Computed values

monoclinic BaC2S2O6F6 (C2/c) / r2SCAN+rVV10 / O 2p PDOS per atom integrated over occupied states: 4.9 / oxygen 2p band centre (filled states only, valence band top at zero): -2.46 eV / F 2p PDOS per atom integrated over occupied states: 5.3 / fluorine 2p band centre (filled states only, valence band top at zero): -4.88 eV